BN in P-6m2 by vdW-DF-cx -> unit cell volume (4 atoms) 34.89 Å³, volume per atom 8.721 Å³
Ta3Mo3Sb2 in R32 by r²SCAN -> unit cell volume (hexagonal axes) 414.9 Å³, number of formula units Z 3
Li2Be2O3 in P43212 by r²SCAN -> unit-cell volume 209.7 Å³, number of atoms in the cell 28
MnFeCo5Pd in P4/mmm by PET-OMat-S (machine-learned potential) -> cell volume V 93.70 Å³, number of formula units Z 1